DFT results

formula  symmetry  case  method  remark  result  experiment
HfTiMoCo  No. 99  same cell size and shape as HfTiMoPt  r2SCAN+rVV10  -  total magnetic moment per atom 0.12 μB/atom  -
Ga2Te3  No. 9  300 K  r2SCAN+rVV10  -  100 × F_cubic/F_harmonic at classical thermal displacements 18; percentage of the inverse lifetime of heat-carrying phonons due to four-phonon collisions 12; coherence contribution to lattice thermal conductivity in percent 2  -
wurtzite ZnSe  No. 186  ε_[1-100] = +3%, uniaxial  r²SCAN  -  strain averaged over the two transverse directions -0.833 %  -
ZnGeAs2(110) (I-42d)/GaP(110) (F-43m)  -  -  r2SCAN+rVV10 with HSE06 band edges  not checked against measurements  barrier height for holes going from ZnGeAs2 to GaP 0.61 eV; barrier height for electrons going from GaP to ZnGeAs2 -0.58 eV  -
CuP2Se  No. 61  -  r2SCAN+rVV10  -  effective mass of electrons in the layer plane 0.61 m_0; electron DOS effective mass 1.7 m_0; NC (300 K) 5.4e+19 cm⁻³; energy offset of the second conduction band from the first 0.00 eV; effective mass (holes) 0.80 m_0; in-plane hole effective mass 1.2 m_0  -
L21 ScAu2Al  -  -  r²SCAN  -  N_3d(EF) of Sc in states/(eV·Sc atom) 0.81; N_5d(EF) of Au in states/(eV·Au atom) 0.11; N_3p(EF) of Al in states/(eV·Al atom) 0.45  -
CuMn2O5  No. 9  -  HSE  -  calculated direct band gap 1.68 eV  -
Ba2SiSe5  No. 8  -  MS-B86bl  -  cell volume per atom 32.5 Å3/atom  -
Mn3Fe2Ti(PO4)6  P1  -  r2SCAN+U  -  single-crystal elastic constant C24 -1.6 GPa; single-crystal elastic constant C25 -13.6 GPa; single-crystal elastic constant C26 0.6 GPa; single-crystal elastic constant C34 -1.5 GPa; single-crystal elastic constant C35 -14.5 GPa; single-crystal elastic constant C36 0.4 GPa  -
CrFe2AlB4  No. 47  -  r²SCAN  -  N_3d(EF) of Cr in states/(eV·Cr atom) 1.14; N_3d(EF) of Fe in states/(eV·Fe atom) 0.47; N_3p(EF) of Al in states/(eV·Al atom) 0.083; N_2p(EF) of B in states/(eV·B atom) 0.076  -
rocksalt YbSe  No. 225  -  SCAN  -  formation energy -2.17 eV per atom  formation enthalpy -443.9 kJ/mol (298 K)
P42/mnm GeO2(110) on Pmc21 AlInN2(010) [wurtzite (10-10)]  -  -  r2SCAN+rVV10 with HSE06 band edges  -  barrier height for holes going from GeO2 to AlInN2 -3.10 eV; barrier height for electrons going from AlInN2 to GeO2 -1.87 eV  -